Computed values

Crystal, Symmetry, Method, Remark, Result
La2RhGa, Amm2, r2SCAN, -, magnetic moment 0.00 μB per formula unit
MgIrZn2, Fm-3m, r2SCAN, -, magnetic moment per formula unit 0.00 μB
K3La2USe6, "C2/m, no. 12", r2SCAN+rVV10, -, magnetic moment 0.00 μB/formula unit
Mn2FeCo, "Imm2, no. 44", PBEsol, another spin order may be lower, total magnetic moment 6.57 μB per formula unit